Compound  Symmetry  Functional  Result
La$_{2}$Cu$_{3}$ZnGa$_{4}$  P$\bar{4}$m2  r²SCAN  V$_{zz}$ at the La nucleus 6.50 ×10²¹ V/m²; EFG asymmetry (La) 0.24; unsigned quadrupole coupling constant (QCC) of La 32.4 MHz; highest pure quadrupole resonance frequency of lanthanum 6.89 MHz; V$_{zz}$ at the Zn nucleus -2.45 ×10²¹ V/m²; EFG asymmetry (Zn) 0.00
HfTaN$_{2}$  P6$_{3}$/mmc  r²SCAN, from the Fermi surface  direction-averaged plasma frequency 5.19 eV
Ti2SbP  P63/mmc  PBEsol + SOC  plasma frequency along the a axis 2.2 eV; c-axis plasma frequency 2.0 eV
CuAu$_{6}$Zn$_{2}$  C2/m  r²SCAN  average net Bader charge per Cu atom 0.34 e; average net Bader charge per Au atom -0.28 e; average net Bader charge per Zn atom 0.69 e